Computed values

BaNbO6SrZr in P4mm / LDA / unit cell volume (Z = 1) 135.4 Å³
O12Pb3Ti3W in R3 / CHGNet 0.3.0 (machine-learned potential) / unit cell volume (hexagonal axes) 1048 Å³ / number of atoms in the cell 57
CuNb5 in Cmmm / HISS / unit cell volume 202.8 Å³ / number of formula units Z 2
AgAu3Mg2Y2 in I4mm / HSE / unit cell volume (Z = 2) 333.5 Å³
Cs2H2Te in C2/c / LDA / unit cell volume (Z = 4) 632.4 Å³ / volume per atom 31.62 Å³
NbRu2Ta in P4/mmm / PET-OMat-S (machine-learned potential) / unit cell volume 64.69 Å³ / number of formula units Z 1
Bi2S3 in R-3m / PBE+D3(BJ) / unit cell volume (hexagonal axes) 381.9 Å³ / number of formula units Z 3
NiAs2O4 in P42/mbc / r²SCAN / unit cell volume 382.2 Å³ / number of atoms in the cell 28
AlTi2 in I4/mmm / PET-OMAD-S (machine-learned potential) / unit cell volume (Z = 2) 97.99 Å³
CdMg4Te8Zn3 in C2 / GGA-PBEsol / unit cell volume 1004 Å³ / number of formula units Z 2
B1 ClNa / GGA-PBE / unit cell volume (Z = 4) 184.4 Å³
CuLiS in P-42m / r²SCAN / unit cell volume (12 atoms) 201.5 Å³
Cu2NaS2 in R-3m / r²SCAN / unit cell volume (hexagonal axes, Z = 3) 269.8 Å³
AlInSi2Te6 in P312 / r2SCAN+D3(BJ) / unit cell volume 302.0 Å³ / number of formula units Z 1
Cr3Mg2S8Sc in R-3m / r2SCAN+rVV10 / unit cell volume (hexagonal axes) 812.3 Å³ / number of formula units Z 3 / volume per atom 19.34 Å³
inverse perovskite Ba3OPb / GGA-PBEsol / unit cell volume (5 atoms) 159.8 Å³
BiHfLiOs in F-43m / GGA-PBE / unit cell volume (Z = 4) 285.3 Å³ / volume per atom 17.83 Å³
Al2NiRu4Ta in R-3m / r2SCAN+rVV10 / unit cell volume (hexagonal axes) 324.2 Å³ / number of formula units Z 3
MnO5Sr4 in P-1 / r2SCAN+U / unit cell volume 342.4 Å³ / number of atoms in the cell 20 / volume per atom 17.12 Å³
LuSbTe in I4/mmm / rev-vdW-DF2 / unit cell volume 331.0 Å³ / number of atoms in the cell 12 / volume per atom 27.59 Å³
Ge4Lu7O20Tl in P-1 / r²SCAN / unit cell volume 881.9 Å³ / number of atoms in the cell 64 / volume per atom 13.78 Å³
ordered Ge0.5Sn0.5Te2 in Cmc2_1 / r2SCAN+rVV10 / unit cell volume 757.7 Å³ / number of atoms in the cell 24 / volume per atom 31.57 Å³
β-HfMo2O8 / r²SCAN / unit cell volume 568.0 Å³ / number of formula units Z 4
CaS in P63/mmc / revPBE+D3(BJ) / unit cell volume (Z = 2) 109.0 Å³
Cd2GeP4Sn in I-4 / OFR2 / unit cell volume 379.3 Å³ / number of atoms in the cell 16
BaFe2O6Sn in R32 / rigid-ion Morse (force field) / unit cell volume (hexagonal axes, Z = 3) 358.5 Å³ / volume per atom 11.95 Å³
N2NbTi in I4_1/amd / GGA-PBE / unit cell volume (Z = 4) 163.1 Å³ / volume per atom 10.19 Å³
bcc Mo / r²SCAN / unit cell volume 31.38 Å³ / number of atoms in the cell 2
Al7Ge33 in P-3 / r²SCAN / unit cell volume 1787 Å³ / number of atoms in the cell 80 / volume per atom 22.34 Å³
MgMoO6Te in P312 / mBEEF / unit cell volume 107.2 Å³ / number of formula units Z 1 / volume per atom 11.91 Å³
L10 AgAu in P4/mmm / r²SCAN / unit cell volume (Z = 1) 34.72 Å³ / volume per atom 17.36 Å³
Mo2NbTa3W6 in Immm / GGA-PBEsol / unit cell volume 387.2 Å³ / number of formula units Z 2